Simulation summary

* Ti11Rh4Zn9 (Cmmm): DFT (r2SCAN) saturation magnetic polarisation Js 0.087 T, spin polarization at EF -3 %
* La5Pd2Bi (I4/mcm): DFT (r2SCAN) saturation magnetic polarisation Js 0.045 T, spin polarization at EF -3 %
* K3Sr2AmO6 (C2/m): DFT (r2SCAN) saturation magnetic polarisation Js 0.22 T
* Ca6RuGa2 (P-62m): DFT (r2SCAN) saturation magnetic polarisation Js 0.014 T, spin polarization at EF -8 %
* Ba7Fe7F34 (C2/m): r2SCAN+U saturation magnetic polarisation Js 0.096 T
* Eu3Sb5O12 (I-43m): DFT (r2SCAN) saturation magnetic polarisation Js 0.65 T
* K2Pu3O6 (C2/m): DFT (r2SCAN) saturation magnetic polarisation Js 0.79 T, spin polarization at EF 100 %
* FeNi12Zn3 (P4/mmm): DFT (r2SCAN) saturation magnetic polarisation Js 0.62 T, spin polarization at EF -49 %